| Compound | Space group | Method | Total magnetic moment per formula unit [μB] |
|---|---|---|---|
| Zn₃Sc₂Ge | No. 25 | r²SCAN | 0.11 |